DFT results

[r2SCAN] orthorhombic Ti₃Ru₄Sn (space group Pmmm): interband ε2 (3 eV) = 29, interband ε2 (5 eV) = 12
[r2SCAN] orthorhombic Zr₄RhCu (space group Cmmm): volume = 19 Å³/atom
[r2SCAN] monoclinic Ti₂Pd₄Zn₃ (space group C2/m): elastic constant (C46) = 17.3 GPa
[r2SCAN with spin–orbit coupling] tetragonal Cr₂Pd₉In (space group P4/mmm): magnetic anisotropy energy = -0.093 meV per magnetic atom
[r2SCAN+rVV10] C20H8NiS12 (space group P-1): colour CIELAB (L*) = 48, colour CIELAB (a*) = -4, colour CIELAB (b*) = -2, colour CIELAB (C*) = 4
[r2SCAN] cubic ScRuGa₃ (space group Pm3̄m): interband ε2 (0.5 eV) = 37, interband ε2 (0.75 eV) = 24, interband ε2 (1 eV) = 23, interband ε2 (1.25 eV) = 20, interband ε2 (1.5 eV) = 23, interband ε2 (2 eV) = 25
[r2SCAN] tetragonal CaZr₄Zn₅ (space group P4/mmm): states at the Fermi level = 0.26 per eV per atom
[r2SCAN] rhombohedral Ir₃Se₈ (space group R3̄): computed band gap with spin-orbit coupling = 0.00 eV
[HSE06] Cd3ZnO4 (space group Pmn21), (010) surface, ending in O over CdZnO, from the bulk band edges: surface ionization energy = 6.8 eV
[MACE-MPA-0 (machine-learned potential)] La4Pt4SbAs3 (space group Imm2): formation energy = -1.3 eV/atom
[r2SCAN+U] monoclinic SrNiF₅ (space group C2/c): mean field temperature = 176 K, Curie Weiss temperature = -174 K, magnon bandwidth = 92 meV, fastest magnon speed = 55 km/s
[r2SCANh] MgSiAsP (space group I212121): electronic permittivity = 7.81, lowest optical vibration at Γ = 105 cm⁻¹, highest vibration at Γ, with the longitudinal shift = 502 cm⁻¹